DFT results

Within ensemble Monte Carlo (on r2SCAN's valleys corrected by HSE06, with an input set by hand), Ag2 Be1 Si1 Te4 (I-4, no. 82) (bands: hse06, direction: fastest, kelvin: 300, field: 100, length: 50, screening: 0.027) (remark: with an input chosen by hand) is found to have an electron drift mobility in the field direction from Monte Carlo simulation of 260 cm²/Vs.